Sc5Co4In in P4/mmm by PBEsol+DMFT => electronic specific heat coefficient Cel/T 27.32 mJ/(mol K²)
BaCo2Ge2 in I4/mmm by PBEsol+DMFT => electronic specific heat coefficient Cel/T 5.300 mJ/(mol K²)
TiNb2TaC4 in Pmm2 by PBEsol+DMFT => electronic specific heat coefficient Cel/T 7.496 mJ/(mol K²)
CuCl3 in C2/m by PBEsol+DMFT (remark: not the ground state) => electronic specific heat coefficient Cel/T 14.664 mJ/(mol K²)
Ti3Co3IrAl in C2221 by PBEsol+DMFT => electronic specific heat coefficient Cel/T 39.104 mJ/(mol K²)
NbFeIr6 in P-6m2 by PBEsol+DMFT (remark: not the ground state) => electronic specific heat coefficient Cel/T 40.392 mJ/(mol K²)
Hf5FeZn4 in P4/mmm by PBEsol+DMFT => electronic specific heat coefficient Cel/T 22.39 mJ/(mol K²)
NiTeO in P4/nmm by PBEsol+DMFT => electronic specific heat coefficient Cel/T 45.60 mJ/(mol K²)
FeIr6Cu in P4/mmm by PBEsol+DMFT => electronic specific heat coefficient Cel/T 26.504 mJ/(mol K²)
CoRuNi2 in Pmm2, Pmm2 order by PBEsol+DMFT => electronic specific heat coefficient Cel/T 35.228 mJ/(mol K²)
V2TiSi2C5 in P3m1, +0.5% biaxial strain in the (0001) plane by PBEsol+DMFT => electronic specific heat coefficient Cel/T 12.73 mJ/(mol K²)
Ni5GaSe2 in I4/mmm, -3% biaxial strain in the (001) plane by PBEsol+DMFT => electronic specific heat coefficient Cel/T 11.016 mJ/(mol K²)